First-principles data

[r²SCAN] Ta2Ru3Zn [P4/mmm]: energy above the convex hull = 0.0 meV atom⁻¹, atomization energy per atom = 6.51 eV/atom, N(EF) = 0.27 per eV per atom, unrenormalized Sommerfeld coefficient γ0 = 3.90 mJ/(mol K²), crystal density = 13.47 g/cm3, DFT+SOC formation energy = -0.472 eV/atom
[r²SCAN] Sr3Pd3Au [C2/m]: energy above the convex hull = 76 meV atom⁻¹, atomization energy per atom = 3.64 eV/atom, N(EF) = 0.31 per eV per atom, unrenormalized Sommerfeld coefficient γ0 = 5.04 mJ/(mol K²), crystal density = 7.03 g/cm3, DFT+SOC formation energy = -0.623 eV/atom
[r²SCAN] YSc2ZrSb2 [I4mm]: energy above the convex hull = 80 meV atom⁻¹, atomization energy per atom = 4.67 eV/atom, N(EF) = 0.79 per eV per atom, unrenormalized Sommerfeld coefficient γ0 = 11.16 mJ/(mol K²), crystal density = 5.89 g/cm3, DFT+SOC formation energy = -0.847 eV/atom
[r²SCAN] La2Au4Al3Ge [P-4m2]: energy above the convex hull = 38 meV atom⁻¹, atomization energy per atom = 4.39 eV/atom, N(EF) = 0.51 per eV per atom, unrenormalized Sommerfeld coefficient γ0 = 12.1 mJ/(mol K²), crystal density = 9.71 g/cm3, DFT+SOC formation energy = -0.801 eV/atom
[r2SCAN+U] Co2Pd2O7 [Fd-3m]: energy above the convex hull = 136 meV atom⁻¹, N(EF) = 0.33 per eV per atom, unrenormalized Sommerfeld coefficient γ0 = 8.5 mJ/(mol K²), crystal density = 6.60 g/cm3
[r²SCAN] Y3AlN [Cmcm]: energy above the convex hull = 97 meV atom⁻¹, atomization energy per atom = 5.11 eV/atom, N(EF) = 0.37 per eV per atom, unrenormalized Sommerfeld coefficient γ0 = 4.35 mJ/(mol K²), crystal density = 4.62 g/cm3
[r²SCAN] LiEu2Fe2N3 [C2/c]: energy above the convex hull = 0.0 meV atom⁻¹, atomization energy per atom = 4.49 eV/atom, N(EF) = 0.18 per eV per atom, unrenormalized Sommerfeld coefficient γ0 = 3.44 mJ/(mol K²), crystal density = 6.76 g/cm3
[r²SCAN] Ba4PtCu3 [Pmm2]: energy above the convex hull = 82 meV atom⁻¹, atomization energy per atom = 3.41 eV/atom, N(EF) = 0.74 per eV per atom, unrenormalized Sommerfeld coefficient γ0 = 14.00 mJ/(mol K²), crystal density = 6.07 g/cm3, DFT+SOC formation energy = -0.208 eV/atom
[r2SCAN+U] BiNiIn2O6 [R3]: energy above the convex hull = 94 meV atom⁻¹, N(EF) = 0.16 per eV per atom, unrenormalized Sommerfeld coefficient γ0 = 3.8 mJ/(mol K²), crystal density = 7.75 g/cm3, DFT+SOC formation energy = -1.436 eV/atom
[r²SCAN] MnPt4Zn3 [I4/mmm]: energy above the convex hull = 3 meV atom⁻¹, atomization energy per atom = 4.46 eV/atom, N(EF) = 0.21 per eV per atom, unrenormalized Sommerfeld coefficient γ0 = 3.92 mJ/(mol K²), crystal density = 14.94 g/cm3, DFT+SOC formation energy = -0.633 eV/atom
[r²SCAN] BaPtGe3 [I4mm]: energy above the convex hull = 0.0 meV atom⁻¹, atomization energy per atom = 4.55 eV/atom, N(EF) = 0.31 per eV per atom, unrenormalized Sommerfeld coefficient γ0 = 3.60 mJ/(mol K²), crystal density = 8.44 g/cm3, DFT+SOC formation energy = -0.669 eV/atom
[r²SCAN] SrCo3Ge2 [P63/mmc]: energy above the convex hull = 42 meV atom⁻¹, atomization energy per atom = 4.21 eV/atom, N(EF) = 0.52 per eV per atom, unrenormalized Sommerfeld coefficient γ0 = 7.32 mJ/(mol K²), crystal density = 6.66 g/cm3
[r²SCAN] EuIrGa2 [Cmcm]: energy above the convex hull = 17 meV atom⁻¹, atomization energy per atom = 4.43 eV/atom, N(EF) = 0.76 per eV per atom, unrenormalized Sommerfeld coefficient γ0 = 7.16 mJ/(mol K²), crystal density = 10.02 g/cm3, DFT+SOC formation energy = -0.683 eV/atom
[r²SCAN] YAu4Zn2Al [R-3m]: energy above the convex hull = 55 meV atom⁻¹, atomization energy per atom = 3.54 eV/atom, N(EF) = 0.31 per eV per atom, unrenormalized Sommerfeld coefficient γ0 = 5.92 mJ/(mol K²), crystal density = 11.88 g/cm3, DFT+SOC formation energy = -0.517 eV/atom
[r²SCAN] SrCaPdAu [Amm2]: energy above the convex hull = 13 meV atom⁻¹, atomization energy per atom = 3.60 eV/atom, N(EF) = 0.40 per eV per atom, unrenormalized Sommerfeld coefficient γ0 = 3.80 mJ/(mol K²), crystal density = 6.80 g/cm3, DFT+SOC formation energy = -0.745 eV/atom
[r²SCAN] CoAu2Zn8 [Immm]: energy above the convex hull = 33 meV atom⁻¹, atomization energy per atom = 2.24 eV/atom, N(EF) = 0.25 per eV per atom, unrenormalized Sommerfeld coefficient γ0 = 6.5 mJ/(mol K²), crystal density = 10.08 g/cm3, DFT+SOC formation energy = -0.128 eV/atom
[r²SCAN] Sc2FeAuC [P4/mmm]: energy above the convex hull = 0.0 meV atom⁻¹, atomization energy per atom = 5.36 eV/atom, N(EF) = 0.30 per eV per atom, unrenormalized Sommerfeld coefficient γ0 = 3.55 mJ/(mol K²), crystal density = 7.58 g/cm3, DFT+SOC formation energy = -0.625 eV/atom
[r2SCAN+rVV10] LaBi2 [Cmmm]: energy above the convex hull = 23 meV atom⁻¹, atomization energy per atom = 3.97 eV/atom, N(EF) = 0.44 per eV per atom, unrenormalized Sommerfeld coefficient γ0 = 3.12 mJ/(mol K²), crystal density = 9.68 g/cm3, DFT+SOC formation energy = -0.863 eV/atom
[r²SCAN] LaCu2Zn9 [I41/amd]: energy above the convex hull = 0.0 meV atom⁻¹, atomization energy per atom = 2.37 eV/atom, N(EF) = 0.23 per eV per atom, unrenormalized Sommerfeld coefficient γ0 = 6.6 mJ/(mol K²), crystal density = 7.75 g/cm3
[r²SCAN] LaFe2C2 [Fddd]: energy above the convex hull = 152 meV atom⁻¹, atomization energy per atom = 5.74 eV/atom, N(EF) = 0.41 per eV per atom, unrenormalized Sommerfeld coefficient γ0 = 4.80 mJ/(mol K²), crystal density = 7.55 g/cm3
[r²SCAN] MoPt6Zn [P4/mmm]: energy above the convex hull = 0.0 meV atom⁻¹, atomization energy per atom = 5.51 eV/atom, N(EF) = 0.52 per eV per atom, unrenormalized Sommerfeld coefficient γ0 = 9.84 mJ/(mol K²), crystal density = 18.42 g/cm3, DFT+SOC formation energy = -0.343 eV/atom
[r2SCAN+U] NiRuTeO6 [P-31c]: energy above the convex hull = 73 meV atom⁻¹, N(EF) = 0.11 per eV per atom, unrenormalized Sommerfeld coefficient γ0 = 2.43 mJ/(mol K²), crystal density = 6.43 g/cm3, DFT+SOC formation energy = -1.163 eV/atom
[r²SCAN] Sc2NiZn [P4/mmm]: energy above the convex hull = 0.0 meV atom⁻¹, atomization energy per atom = 3.98 eV/atom, N(EF) = 0.58 per eV per atom, unrenormalized Sommerfeld coefficient γ0 = 5.52 mJ/(mol K²), crystal density = 5.22 g/cm3
[r²SCAN] LaAgAu [P-6m2]: energy above the convex hull = 20 meV atom⁻¹, atomization energy per atom = 4.02 eV/atom, N(EF) = 0.73 per eV per atom, unrenormalized Sommerfeld coefficient γ0 = 5.19 mJ/(mol K²), crystal density = 10.03 g/cm3, DFT+SOC formation energy = -0.627 eV/atom